Computed values

Task: estimate the r2SCAN, harmonic result for cubic Y2O3 (Ia-3).
Answer: maximum phonon energy ħω_max (r²SCAN) 620 cm-1, DFT (r2SCAN) frequency of the lowest-lying period-doubling lattice mode (imaginary taken as negative) 71 cm-1, ratio of the frequencies just above and just below the lowest phonon gap in r2SCAN (1 for a gapless spectrum) 1.07 and CV per unit volume at 298 K (r²SCAN, harmonic) 2.237 MJ/(m³·K)

Q: What does r2SCAN, harmonic give for SnNaCsF6 (Pbcn)?
A: The maximum phonon energy ħω_max (r²SCAN) is 595 cm-1, the DFT (r2SCAN) frequency of the lowest-lying period-doubling lattice mode (imaginary taken as negative) is 18 cm-1, the ratio of the frequencies just above and just below the lowest phonon gap in r2SCAN (1 for a gapless spectrum) is 1.24, the r2SCAN rms vibrational amplitude of Sn per Cartesian direction at 0 K is 0.0387 angstrom, the average vibrational frequency of Sn (r2SCAN) is 217 cm-1 and the r²SCAN average force constant of tin is 584 N/m.